DFT results

Compound, Symmetry, System, Functional, Remark, Result
HfSc3, #25, -, DFT-r2SCAN, -, DOS at E_F with SOC 1.16 per eV per atom; binding energy per atom relative to free atoms (SOC included) 4.47 eV per atom
SrCaAu2Zn2, P21/c, 2 + 2 superlattice, DFT-r2SCAN, -, ΔE_f -0.63 eV per atom
Hf3Ni/SiO2 stack, -, -, r2SCAN with HSE06 band edges, a learned potential made the glass; doubtful, p-type barrier height 5.574 eV
ZnCoPO5H, #2, -, r2SCAN+U, -, C44 32.3 GPa; C55 23.1 GPa; C66 31.5 GPa; C14 -7.7 GPa; C15 -0.1 GPa; C16 9.7 GPa
MnCrMoV, #216, -, DFT-r2SCAN, -, 450 nm reflectance 58 %; 550 nm reflectance 58 %; 633 nm reflectance 58 %; 650 nm reflectance 58 %
Sc4NTe3, Cmmm, -, DFT-r2SCAN, -, Sc 3d projected DOS at the Fermi level (states/eV per Sc atom) 1.01; N 2p projected DOS at the Fermi level (states/eV per N atom) 0.043; Te 5s projected DOS at the Fermi level (states/eV per Te atom) 0.007; Te 5p projected DOS at the Fermi level (states/eV per Te atom) 0.13
ScNaS2, #166, at 300 kelvin, DFT-r2SCAN, -, frequency at which the normalised accumulated lattice thermal conductivity for 100 nm crystallites reaches 50% 121 1/cm; frequency at which the normalised accumulated lattice thermal conductivity for 100 nm crystallites reaches 90% 267 1/cm
Al2AgNiRu, #107, -, DFT-PBEsol, -, lowest ω_opt(Γ) (< 0 if imaginary) 109.7 1/cm; ab-plane electron-phonon resistivity at 300 K 9.164 μΩ-cm; c-axis resistivity due to electron-phonon scattering at 300 K 11.26 μΩ-cm; electron-phonon coupling strength λ 0.203; mean free path l_e of conduction electrons at 300 K 12.89 nm